Simulation summary

crystal & symmetry & system & functional & remark & average lattice thermal conductivity at 300 K (r2SCAN+U) [W m-1 K-1] & minimum over directions of the lattice thermal conductivity κ_l at 300 K from Boltzmann transport using r2SCAN with a Hubbard U correction [W m-1 K-1] & κ_lat anisotropy ratio (max/min) at 300 K from BTE calculations using r2SCAN with a Hubbard U correction \\
\hline
MnVO4 & Cmcm & temperature: 300 & Boltzmann equation in r2SCAN+U & without scattering by spins & 6.45 & 5.19 & 1.37 \\